| compound | symmetry | case | theory | result |
|---|---|---|---|---|
| C10H12Br2CuN4O2 | No. 2 | at 1 GPa | PBEsol+DMFT | maximum dynamically screened moment of a d shell in the paramagnetic state 0.106 μ_B; largest instantaneous d-electron local moment 0.422 μ_B; quasiparticle mass enhancement factor m*/mb 1.064 |
| NiBiNO | No. 129 | at 6 GPa | PBEsol+DMFT | maximum dynamically screened moment of a d shell in the paramagnetic state 0.055 μ_B; largest instantaneous d-electron local moment 1.066 μ_B; quasiparticle mass enhancement factor m*/mb 1.167 |
| MoIrCo2 | No. 123 | neutral iridium on the molybdenum site (IrMo), 32-atom cell | PBEsol+DMFT | maximum dynamically screened moment of a d shell in the paramagnetic state 0.384 μ_B; largest instantaneous d-electron local moment 1.768 μ_B |
| Fe3As | P63/mmc | (10-10) surface, 4.3 Å film | PBEsol+DMFT | maximum dynamically screened moment of a d shell in the paramagnetic state 2.274 μ_B; largest instantaneous d-electron local moment 2.595 μ_B |
| CV2 | P-3m1 | - | PBEsol+DMFT | maximum dynamically screened moment of a d shell in the paramagnetic state 0.104 μ_B; largest instantaneous d-electron local moment 1.770 μ_B |
| MnPd2 | No. 63 | on the lattice of MnFe2 | PBEsol+DMFT | maximum dynamically screened moment of a d shell in the paramagnetic state 2.326 μ_B; largest instantaneous d-electron local moment 2.854 μ_B |
| VSn2TaTe8 | No. 10 | - | PBEsol+DMFT | maximum dynamically screened moment of a d shell in the paramagnetic state 1.494 μ_B; largest instantaneous d-electron local moment 2.298 μ_B; quasiparticle mass enhancement factor m*/mb 1.760 |
| MnCoAl | No. 107 | - | PBEsol+DMFT | maximum dynamically screened moment of a d shell in the paramagnetic state 2.315 μ_B; largest instantaneous d-electron local moment 2.846 μ_B |
| ZrV3Se8 | No. 166 | - | PBEsol+DMFT | maximum dynamically screened moment of a d shell in the paramagnetic state 0.822 μ_B; largest instantaneous d-electron local moment 1.961 μ_B; quasiparticle mass enhancement factor m*/mb 1.755 |
| FePtAuCu | No. 119 | - | PBEsol+DMFT | maximum dynamically screened moment of a d shell in the paramagnetic state 2.807 μ_B; largest instantaneous d-electron local moment 2.932 μ_B |
| Pt3Ni | No. 139 | (100) surface, 3.8 Å film | PBEsol+DMFT | maximum dynamically screened moment of a d shell in the paramagnetic state 0.653 μ_B; largest instantaneous d-electron local moment 1.058 μ_B |
| corundum-type V2O3 | - | - | PBEsol+DMFT | maximum dynamically screened moment of a d shell in the paramagnetic state 1.628 μ_B; largest instantaneous d-electron local moment 2.060 μ_B; quasiparticle mass enhancement factor m*/mb 4.874 |
| Ru5CoNi2 | No. 139 | at 4 GPa | PBEsol+DMFT | maximum dynamically screened moment of a d shell in the paramagnetic state 0.938 μ_B; largest instantaneous d-electron local moment 1.683 μ_B; quasiparticle mass enhancement factor m*/mb 1.803 |
| Cu2Cd2SSe3 | No. 65 | - | PBEsol+DMFT | maximum dynamically screened moment of a d shell in the paramagnetic state 0.024 μ_B; largest instantaneous d-electron local moment 0.410 μ_B; quasiparticle mass enhancement factor m*/mb 1.008 |
| Fe2Co2Al3Si | No. 123 | P4/mmm order with 17% unlike pairs | PBEsol+DMFT | maximum dynamically screened moment of a d shell in the paramagnetic state 0.415 μ_B; largest instantaneous d-electron local moment 1.658 μ_B; quasiparticle mass enhancement factor m*/mb 1.534 |
| Fe3CoPt4 | P4/mmm | (110) surface, 5.7 Å film | PBEsol+DMFT | maximum dynamically screened moment of a d shell in the paramagnetic state 2.950 μ_B; largest instantaneous d-electron local moment 3.068 μ_B |